Calculated properties

Within PBE with spin-orbit coupling, by independent particles and with the shift to HSE06's gap, at 589 nm, PbCO$_3$ in R3m, rhombohedral (gap: HSE06, wavelength: 589, thickness: 500) is found to have a refractive index n at 589 nm with SOC (below the direct band gap) of 2.11 and a Δn at 589 nm (with SOC, for hν < direct E$_g$) of 0.308.